r2SCAN meta-GGA predicts that triclinic SrCa2SbO6 (P1, No. 1) has an E_hull of 125 meV per atom, a cohesive energy (E_coh) of 5.01 eV per atom, a mass density of 4.35 g/cc and a DFT+SOC formation energy of -2.455 eV per atom.
PET-OMAD-S (machine-learned potential) gives orthorhombic NbTiC2 (Pmmn, No. 59) a Voigt–Reuss–Hill shear modulus of 154.9 GPa, a polycrystalline Young's modulus (Hill) of 386.1 GPa, a VRH Poisson's ratio of 0.246, a polycrystalline longitudinal sound velocity of 8.391 km/s, a polycrystalline shear wave velocity of 4.868 km/s and a Debye temperature from elastic constants of 735.3 K.
r2SCAN+rVV10 predicts that triclinic C17H14N2O (P-1, No. 2) has an electron effective mass along an axis tilted 3 degrees from [111] of 2.9 mₑ, an electron effective mass along an axis tilted 7 degrees from [11−1] of 4.5 mₑ and an electron effective mass along an axis tilted 16 degrees from [1−10] of 36 mₑ.
LDA+U predicts that La2NiO4 (I4/mmm) (+4.5% uniaxial strain along [001]) (remark: not the ground state) has a calculated energy gap of 0.25 eV. As measured, unstrained La2NiO4 (K2NiF4 type, I4/mmm) has a band gap of 4.0 eV.
r2SCAN meta-GGA predicts that tetragonal Y2RuIn8 (P4/mmm, No. 123) has a plasma frequency ω_p of 4.21 eV, a v_F,rms of 7.14 ×10⁵ m/s, a λ × ρ_0 of 20.6 ×10⁻¹⁶ Ω m², a minimum plasma energy ħω_p of 3.47 eV, a ħω_p (max) of 4.53 eV and a best-axis ρλ of 18.0 ×10⁻¹⁶ Ω m².
r2SCAN meta-GGA gives orthorhombic Sc2MgIn5 (Pbam, No. 55) an elastic constant C11 of 125 GPa, an elastic constant C12 of 37.6 GPa, an elastic constant C13 of 38.4 GPa, an elastic constant C22 of 120 GPa, an elastic constant C23 of 41.4 GPa and an elastic constant C33 of 116 GPa.
HSE06 hybrid DFT gives monoclinic InSbS (Cm, No. 8) a calculated minimum direct band gap of 1.42 eV, a calculated electronic band gap E_g with SOC included of 1.21 eV and a calculated E_g^dir (with SOC) of 1.35 eV.
r2SCAN+U predicts that Fe2V3Sb(PO4)6 (P1) has an elastic constant C45 of -1.1 GPa, an elastic constant C46 of 8.7 GPa and an elastic constant C56 of -1.0 GPa.
mTASK predicts that Ag3CuS2 (I41/a) (+0.8% biaxial strain in the (001) plane) (remark: doubtful) has an orientationally averaged effective hole mass (harmonic average) of 1.135 mₑ.
HSE06 hybrid DFT gives S incorporated on the As sublattice paired with a missing As atom in cubic GaAs (remark: the host may rearrange around S_As–v_As(0); S_As–v_As can rearrange into a lower defect) a trap level E_t − E_v (2+/0) of 0.46 eV and a trap depth E_c − E_t (2+/0) of 0.89 eV.
r2SCAN meta-GGA predicts that HfNiPt6 (P4/mmm) has a Fermi-level density of states of 0.98 per eV per atom.
r2SCAN meta-GGA gives orthorhombic CuGaSeS (I212121, No. 24) (T = 600 K) a cubic anharmonicity of the forces at classical thermal amplitudes as a percentage of the harmonic term of 29, a percent of heat-carrying phonon scattering due to four-phonon processes of 24 and a percentage of lattice thermal conductivity from wave-like tunnelling of 6.
r2SCAN meta-GGA predicts that ZrTi3Mo2 (P4/mmm) has an imaginary part of the interband dielectric function at 0.5 eV of 92, an imaginary part of the interband dielectric function at 0.75 eV of 76, an imaginary part of the interband dielectric function at 1 eV of 53, an imaginary part of the interband dielectric function at 1.25 eV of 29, an imaginary part of the interband dielectric function at 1.5 eV of 28 and an imaginary part of the interband dielectric function at 2 eV of 23.
r2SCAN meta-GGA predicts that orthorhombic YCrSe3 (Pnma, No. 62) has a G-modulus of 40.2 GPa, a Young's modulus E of 101 GPa, a Poisson's ratio ν of 0.25, a mass density of 5.82 g/cc, a hydrostatic bulk modulus of 64.3 GPa and a universal anisotropy factor A_U of 0.73.
r2SCAN meta-GGA predicts that Y2Cr2C3 (C2/m) (-2% biaxial strain in the (001) plane) has a calculated energy gap of 0.00 eV.
r2SCAN+rVV10 gives a-Ge34As30Te22Se14 (remark: a learned potential made the glass; this method failed its lab check; its conductivities tend to be low) a harmonic (Allen-Feldman) thermal conductivity at 600 K of 0.168 W/mK.
r2SCAN meta-GGA gives ellisite (Tl3AsS3) (R3m) (on the lattice of Tl3SbS3) a mean nearest-neighbour distance of 2.590 Å and an average As-site bond length (3 nearest neighbors) of 2.265 Å.
r2SCAN+rVV10 with HSE06 band edges predicts that Li incorporated on the Cd sublattice in tetragonal ordered Mg0.2Cd0.8Se (I-4, No. 82) has a number of unpaired electrons (q = +1) of 0.00, a number of unpaired electrons (q = 0) of 1 and a number of unpaired electrons (q = -1) of 0.00.
r2SCAN meta-GGA gives cubic Li2PtAl (F-43m, No. 216) a number of electrons in occupied 5d states per Pt atom of 9.2, a band center ε_5d − E_F of occupied Pt states of -3.62 eV, a number of electrons in occupied 3p states per Al atom of 2.5 and a band center ε_3p − E_F of occupied Al states of -2.95 eV.
r2SCAN+rVV10 gives V2GaC(0001) on a Cu(111) substrate, coincidence cell 3 a W_sep of 4.27 J m⁻², a shortest interatomic distance across the interface of 2.40 Å and a contact potential difference V_CPD of 0.0160 eV.
r2SCAN + SOC predicts that orthorhombic TlPbBr2Cl (Cmcm, No. 63) has a band gap E_g including spin-orbit coupling (r2SCAN) of 2.42 eV.
r2SCAN meta-GGA predicts that La2AgZn6 (Fm-3m) has a mass density of 7.00 g/cc.
r2SCAN+rVV10 with HSE06 band edges predicts that Cr incorporated on the Mo sublattice in 3R-MoSeS (R3m, No. 160) has a trap level E_t − E_v (0/1-) of 0.81 eV, a trap depth E_c − E_t (0/1-) of 0.57 eV, a trap level E_t − E_v (1-/2-) of 1.30 eV and a trap depth E_c − E_t (1-/2-) of 0.08 eV.
GGA-PBEsol gives monoclinic Mg2CoZn2Cd (C2/m, No. 12) a wavenumber of the lowest-lying optical phonon at the Brillouin zone centre (negative if imaginary) of 57.90 cm-1.